DFT results

When NaH3F4 (R-3c) is calculated with r2SCAN, the computed energy gap is 8.12 eV. Experimentally, bulk Nb (Im-3m) has a band gap of 0 eV (a metal, no gap). We ran r2SCAN on a columbium(111) slab (Fd-3m) (11.0 Å film) and found that its computed energy gap is 0.00 eV. We ran HSE06 on Rh6Zn5Ge (Cmmm) and found that its computed energy gap is 0.00 eV. We ran r2SCAN+rVV10 on Y2PtTe2 (Pnma) and found that its computed energy gap is 0.00 eV. We ran vdW-DF-C09 on a Cs2CaClI3(010) slab (Immm) (6.0 Å film) and found that its computed energy gap is 4.49 eV. When HfSe2S (P21/m) is calculated with HSE06, the computed energy gap is 1.24 eV. We ran HSE06 on Cu8Ga7MoO16 (P1) and found that its computed energy gap is 0.00 eV. When ordered Hg0.25Cd0.75S (P-43m) is calculated with DD-r2SCANH with spin-orbit coupling, the computed energy gap is 1.97 eV. When Ca8Mn15SnSb16 (Cm) is calculated with r2SCAN+rVV10, the computed energy gap is 0.20 eV. When MgCd6Te7 (R3m) is calculated with HSE06, the computed energy gap is 1.68 eV. We ran MS-B86bl on Cu3MoAs2 (P-4m2) and found that its computed energy gap is 0.00 eV. We ran PBEsol on Sn3Si2GeN8 (Cm) (at 2.5 GPa) and found that its computed energy gap is 1.20 eV. We ran HSE06 on BaCa2CdCl8 (P2/m) and found that its computed energy gap is 5.54 eV. When Y3CuAl3Si2 (P-62m) is calculated with HSE06, the computed energy gap is 0.00 eV. When CaCTeO5 (Pbca) is calculated with HSE06, the computed energy gap is 5.48 eV. When Cd2Ga3CrO8 (R-3m) is calculated with HSE06, the computed energy gap is 3.27 eV. When CaSnRuO6 (P-31c) is calculated with HSE06, the computed energy gap is 0.00 eV. We ran HSE06 on Co3Fe4(PO4)6 (P-1) and found that its computed energy gap is 2.75 eV. When Nb2TaMo6 (C2/m) is calculated with HSE06, the computed energy gap is 0.00 eV. We ran r2SCAN on Ac4TiO4Se4 (C2/m) and found that its computed energy gap is 0.89 eV. We ran HSE06 on LiGa2SnSb (R3m) (remark: without spin-orbit coupling) and found that its computed energy gap is 0.13 eV. We ran HSE06 on LaSiAsO6 (P-6c2) and found that its computed energy gap is 6.18 eV. We ran r2SCANh on Na2ZnSnCl6 (R3) (on the lattice of Na2CdSnCl6) and found that its computed energy gap is 3.89 eV. When Ti2Ge3C5 (P3m1) (on the lattice of Ti2Si3C5) is calculated with WC, the computed energy gap is 0.91 eV.